Task: estimate the PBEsol result for Co<sub>2</sub>PtCu<sub>4</sub> [P1].
Answer: unit cell volume (7 atoms) 81.87 Å³ and volume per atom 11.70 Å³

Q: What does LDA give for SrGe<sub>2</sub>Br<sub>6</sub> [C2/m]?
A: The unit cell volume is 532.7 Å³ and the number of formula units Z is 2.

Q: What does HSE06 give for Ti<sub>5</sub>Pt [Cmmm]?
A: The unit cell volume is 195.9 Å³ and the number of atoms in the cell is 12.

Q: What does PBE give for CaO<sub>2</sub>H<sub>2</sub> [P6<sub>3</sub>mc]?
A: The unit cell volume is 104.0 Å³ and the number of atoms in the cell is 10.

Task: estimate the PBE result for SrZrNb<sub>2</sub>O<sub>8</sub> [C2].
Answer: unit cell volume (Z = 2) 304.1 Å³ and volume per atom 12.67 Å³

Task: estimate the r2SCAN result for ScC<sub>2</sub> [C2/m].
Answer: unit cell volume (12 atoms) 134.3 Å³

Task: estimate the r2SCAN result for Zr<sub>3</sub>ON [R-3].
Answer: unit cell volume (hexagonal axes) 432.6 Å³ and number of atoms in the cell 30

Task: estimate the rSCAN result for FeGa [Pm-3m].
Answer: unit cell volume (2 atoms) 25.31 Å³ and volume per atom 12.65 Å³